1. C5H6Br2N2 (Cmce): r2SCAN+rVV10 H–N nearest-neighbor distance 1.01 Å, C–H nearest-neighbor distance 1.08 Å, C–N nearest-neighbor distance 1.32 Å, C–Br nearest-neighbor distance 1.88 Å, H–Br nearest-neighbor distance 2.35 Å
2. Y2TeS (R3m): DFT (r2SCAN) ΔH_f -1.96 eV/atom